Computed values

1. Sn$_{4}$Ti$_{6}$Zr in R$\bar{3}$m, No. 166: r2SCAN compression modulus 108 GPa